Calculated properties

Crystal; Space group; Functional; Volume-normalised absorption cross-section of a small spherical particle in water over 400–700 nm [μm²/μm³]; Volume-normalised absorption cross-section of a small spherical particle in water over 700–1350 nm [μm²/μm³]
ScMg12; I4/mmm; r2SCAN; 7.8; 2.5
Au4In; C2/m; r2SCAN; 23; 2.2
Ni9Mn2Zr; P4/mmm, no. 123; r2SCAN; 10; 4.4
Cu3Pt3Te8; R-3m; r2SCAN+rVV10; 19; 5.6
SnFeSr4O8; P4/mmm, no. 123; r2SCAN+U; 5.6; 2.9
PdRh; R-3m, no. 166; r2SCAN; 8.3; 1.7
SnMgSb; P2_1/m, no. 11; r2SCAN+rVV10; 11; 6.0
Zr4Ni7Ge6; Im-3m; r2SCAN; 12; 4.1
Nb3Ta4Hf; P4/mmm, no. 123; r2SCAN; 18; 3.5
Zn2PtPd2; Cmmm, no. 65; r2SCAN; 21; 5.9
Mn4CoCuS8; F-43m, no. 216; r2SCAN; 17; 12
RuZr2; P4/mmm, no. 123; r2SCAN; 12; 4.0
AuAg5Se4; C2/m, no. 12; r2SCAN; 16; 6.5
ZnAuMg2; P2_1/m, no. 11; r2SCAN; 13; 2.7
CuZrMg14; P-6m2, no. 187; r2SCAN; 11; 2.4
Bi4Pd15Zr; P4/mmm, no. 123; r2SCAN; 13; 4.0
Ga5RhLa2; Cmcm, no. 63; r2SCAN; 12; 4.0
SrMg4Ir; Pmma; r2SCAN; 26; 5.2
MnAgSeF2; P4/mmm, no. 123; r2SCAN; 16; 30
Sc4AuC2Bi; P-6m2, no. 187; r2SCAN; 14; 8.3
Ta4AlC2; Cmcm; r2SCAN; 13; 5.1
ZnRh12V6; R-3, no. 148; r2SCAN; 7.1; 2.3
Pd8Sb2Se; C2/m; r2SCAN; 20; 5.8
Ni2SrSb2; I4/mmm, no. 139; r2SCAN; 23; 8.3
V2RhIr3; Cmmm; r2SCAN; 6.4; 2.6
Ga4Ag8Sr; I4/mmm, no. 139; r2SCAN; 15; 3.4
ScRhAl; Pnma; r2SCAN; 16; 4.9
Ta2BAs; P6_3/mmc, no. 194; r2SCAN; 12; 4.9
Zn3AuCu4; Pmma, no. 51; r2SCAN; 25; 1.3
Zn11AgSc; C2/m, no. 12; r2SCAN; 10; 4.0
ScPSe3; R-3; r2SCAN+rVV10; 5.0; 12
Ba3SrTe2O9; P-3m1; r2SCAN; 8.2; 12